First-principles data

MACE-MPA-0 (machine-learned potential) run on Cu2Ag7 intermetallic [P-31m] finished: conventional cell volume (Z = 1) = 151.4 Å³